| Formula | Symmetry | Theory | Result | experiment |
|---|---|---|---|---|
| tetragonal PdTi$_5$Zn$_2$ | I4/mmm | r2SCAN | energy above hull 78 meV/atom; cohesive energy 4.04 eV/atom; states at Fermi level 0.91 per eV per atom; unenhanced Sommerfeld coefficient 17.20 mJ/(mol K²); density 6.22 g/cm³ | - |
| monoclinic Cu$_2$La$_3$Si$_4$ | C2/m | r2SCAN | energy above hull 112 meV/atom; cohesive energy 4.91 eV/atom; states at Fermi level 0.41 per eV per atom; unenhanced Sommerfeld coefficient 8.73 mJ/(mol K²); density 5.80 g/cm³ | - |
| tetragonal Cu$_2$MgPd$_6$ | P4$_2$/mnm | r2SCAN | energy above hull 25 meV/atom; cohesive energy 4.04 eV/atom; states at Fermi level 0.65 per eV per atom; unenhanced Sommerfeld coefficient 13.77 mJ/(mol K²); density 10.21 g/cm³ | - |
| Ba2Pd4In3Sn | P-4m2 | r2SCAN | energy above hull 23 meV/atom; cohesive energy 3.79 eV/atom; states at Fermi level 0.51 per eV per atom; unenhanced Sommerfeld coefficient 12.0 mJ/(mol K²); density 7.83 g/cm³; formation energy with spin-orbit coupling -0.692 eV/atom | - |
| monoclinic Ga$_2$SZr$_4$ | C2/m | r2SCAN | energy above hull 30 meV/atom; cohesive energy 5.44 eV/atom; states at Fermi level 0.69 per eV per atom; unenhanced Sommerfeld coefficient 11.34 mJ/(mol K²); density 6.52 g/cm³ | - |
| LaMgIn2 | P4/mmm | r2SCAN | energy above hull 36 meV/atom; cohesive energy 3.11 eV/atom; states at Fermi level 0.36 per eV per atom; unenhanced Sommerfeld coefficient 3.36 mJ/(mol K²); density 6.08 g/cm³ | - |
| NiSn | P6/mmm | r2SCAN | energy above hull 38 meV/atom; cohesive energy 4.13 eV/atom; states at Fermi level 0.61 per eV per atom; unenhanced Sommerfeld coefficient 2.90 mJ/(mol K²); density 8.64 g/cm³; formation energy with spin-orbit coupling -0.170 eV/atom | NiSn (phase not stated): formation enthalpy = -62.7 kJ/mol (298 K) |
| Sr2Pt4GaSn3 | P-4m2 | r2SCAN | energy above hull 26 meV/atom; cohesive energy 4.75 eV/atom; states at Fermi level 0.50 per eV per atom; unenhanced Sommerfeld coefficient 11.8 mJ/(mol K²); density 10.24 g/cm³; formation energy with spin-orbit coupling -0.825 eV/atom | - |
| orthorhombic PdRhZr | Cmmm | r2SCAN | energy above hull 27 meV/atom; cohesive energy 5.91 eV/atom; states at Fermi level 0.26 per eV per atom; unenhanced Sommerfeld coefficient 1.86 mJ/(mol K²); density 10.19 g/cm³ | - |
| cubic CoFeScTi | F-43m | r2SCAN | energy above hull 115 meV/atom; cohesive energy 4.69 eV/atom; states at Fermi level 0.27 per eV per atom; unenhanced Sommerfeld coefficient 2.60 mJ/(mol K²); density 6.14 g/cm³ | - |
| Y4Mg5Zr | P4/mmm | r2SCAN | energy above hull 39 meV/atom; cohesive energy 3.13 eV/atom; states at Fermi level 0.84 per eV per atom; unenhanced Sommerfeld coefficient 19.8 mJ/(mol K²); density 3.55 g/cm³ | - |
| orthorhombic FeMoTi$_2$ | Pmma | r2SCAN | energy above hull 86 meV/atom; cohesive energy 5.00 eV/atom; states at Fermi level 0.99 per eV per atom; unenhanced Sommerfeld coefficient 9.28 mJ/(mol K²); density 7.02 g/cm³ | - |
| monoclinic Au$_4$Ba$_7$O | C2/m | r2SCAN | energy above hull 90 meV/atom; cohesive energy 3.48 eV/atom; states at Fermi level 0.73 per eV per atom; unenhanced Sommerfeld coefficient 20.5 mJ/(mol K²); density 6.68 g/cm³; formation energy with spin-orbit coupling -0.921 eV/atom | - |
| monoclinic Mg$_2$Pd$_3$Zn$_4$ | C2/m | r2SCAN | energy above hull 43 meV/atom; cohesive energy 2.88 eV/atom; states at Fermi level 0.27 per eV per atom; unenhanced Sommerfeld coefficient 5.76 mJ/(mol K²); density 7.85 g/cm³ | - |
| tetragonal Al$_3$Pd$_{12}$Zn | P4/mmm | r2SCAN | energy above hull 54 meV/atom; cohesive energy 4.37 eV/atom; states at Fermi level 0.80 per eV per atom; unenhanced Sommerfeld coefficient 29.9 mJ/(mol K²); density 10.18 g/cm³ | - |
| orthorhombic LaMg$_2$Sb$_2$ | Cmcm | r2SCAN+rVV10 | energy above hull 114 meV/atom; cohesive energy 3.43 eV/atom; states at Fermi level 0.29 per eV per atom; unenhanced Sommerfeld coefficient 3.40 mJ/(mol K²); density 5.36 g/cm³; formation energy with spin-orbit coupling -0.743 eV/atom | - |
| monoclinic Ba$_6$Cl$_2$STe$_3$ | C2/m | r2SCAN+rVV10 | energy above hull 31 meV/atom; cohesive energy 4.41 eV/atom; states at Fermi level 0.37 per eV per atom; unenhanced Sommerfeld coefficient 10.6 mJ/(mol K²); density 4.89 g/cm³; formation energy with spin-orbit coupling -2.192 eV/atom | - |
| GdYAgIn | F-43m | r2SCAN | energy above hull 5 meV/atom; cohesive energy 3.81 eV/atom; states at Fermi level 0.50 per eV per atom; unenhanced Sommerfeld coefficient 4.68 mJ/(mol K²); density 7.55 g/cm³ | - |
| Ba12Au6Zn | Im-3 | r2SCAN | energy above hull 49 meV/atom; cohesive energy 2.94 eV/atom; states at Fermi level 0.92 per eV per atom; unenhanced Sommerfeld coefficient 41.2 mJ/(mol K²); density 6.02 g/cm³; formation energy with spin-orbit coupling -0.498 eV/atom | - |
| La3Cu2In3 | P-62m | r2SCAN | energy above hull 78 meV/atom; cohesive energy 3.78 eV/atom; states at Fermi level 0.58 per eV per atom; unenhanced Sommerfeld coefficient 10.88 mJ/(mol K²); density 7.03 g/cm³ | - |
| Ti6IrPt | Pm-3 | r2SCAN | energy above hull 0.0 meV/atom; cohesive energy 5.77 eV/atom; states at Fermi level 0.74 per eV per atom; unenhanced Sommerfeld coefficient 14.00 mJ/(mol K²); density 8.86 g/cm³; formation energy with spin-orbit coupling -0.665 eV/atom | - |
| orthorhombic La$_2$Rh$_3$ | Fdd2 | r2SCAN | energy above hull 104 meV/atom; cohesive energy 5.50 eV/atom; states at Fermi level 0.97 per eV per atom; unenhanced Sommerfeld coefficient 11.45 mJ/(mol K²); density 9.12 g/cm³ | - |
| trigonal Br$_9$CeCs$_3$Cu$_2$ | P-3m1 | r2SCAN+rVV10 | energy above hull 22 meV/atom; cohesive energy 3.44 eV/atom; states at Fermi level 0.67 per eV per atom; unenhanced Sommerfeld coefficient 23.6 mJ/(mol K²); density 4.83 g/cm³ | - |
| orthorhombic Ag$_2$Ga$_2$Sr$_5$ | Cmce | r2SCAN | energy above hull 65 meV/atom; cohesive energy 2.56 eV/atom; states at Fermi level 0.81 per eV per atom; unenhanced Sommerfeld coefficient 17.19 mJ/(mol K²); density 4.37 g/cm³ | - |
| hexagonal B$_4$HfMn | P6/mmm | r2SCAN | energy above hull 30 meV/atom; cohesive energy 6.40 eV/atom; states at Fermi level 0.12 per eV per atom; unenhanced Sommerfeld coefficient 1.74 mJ/(mol K²); density 8.64 g/cm³; formation energy with spin-orbit coupling -0.674 eV/atom | - |
| monoclinic Al$_9$Ca$_2$Cu$_3$ | C2/c | r2SCAN | energy above hull 90 meV/atom; cohesive energy 3.67 eV/atom; states at Fermi level 0.38 per eV per atom; unenhanced Sommerfeld coefficient 12.6 mJ/(mol K²); density 3.62 g/cm³ | - |
| hexagonal Ti | P6$_3$/mmc | r2SCAN | energy above hull 68 meV/atom; cohesive energy 4.62 eV/atom; states at Fermi level 1.21 per eV per atom; unenhanced Sommerfeld coefficient 2.85 mJ/(mol K²); density 4.56 g/cm³ | Ti (hcp, P63/mmc): cohesive energy = 468.92 kJ/mol; Ti (phase not stated): Sommerfeld coefficient = 3.35 mJ/(mol K²) (1.8 to 4.2 K, low-temperature calorimetry); Ti (α, hexagonal, P63/mmc): density = 4.5 g/cm³ |
| monoclinic La$_5$P$_6$Sr | C2/m | r2SCAN+rVV10 | energy above hull 59 meV/atom; cohesive energy 5.36 eV/atom; states at Fermi level 0.62 per eV per atom; unenhanced Sommerfeld coefficient 17.5 mJ/(mol K²); density 4.80 g/cm³ | - |
| La6PdTe2 | P-62m | r2SCAN+rVV10 | energy above hull 13 meV/atom; cohesive energy 4.87 eV/atom; states at Fermi level 0.81 per eV per atom; unenhanced Sommerfeld coefficient 17.10 mJ/(mol K²); density 7.11 g/cm³; formation energy with spin-orbit coupling -0.998 eV/atom | - |
| TaFe4Zn | F-43m | r2SCAN | energy above hull 66 meV/atom; cohesive energy 4.68 eV/atom; states at Fermi level 0.45 per eV per atom; unenhanced Sommerfeld coefficient 6.36 mJ/(mol K²); density 10.22 g/cm³; formation energy with spin-orbit coupling 0.004 eV/atom | - |
| tetragonal Rh$_9$V$_2$Zn | P4/mmm | r2SCAN | energy above hull 15 meV/atom; cohesive energy 5.33 eV/atom; states at Fermi level 0.74 per eV per atom; unenhanced Sommerfeld coefficient 21.0 mJ/(mol K²); density 11.19 g/cm³ | - |
| rhombohedral Fe$_8$MnTa$_3$ | R3m | r2SCAN | energy above hull 0.0 meV/atom; cohesive energy 5.47 eV/atom; states at Fermi level 0.57 per eV per atom; unenhanced Sommerfeld coefficient 16.0 mJ/(mol K²); density 10.94 g/cm³; formation energy with spin-orbit coupling -0.104 eV/atom | - |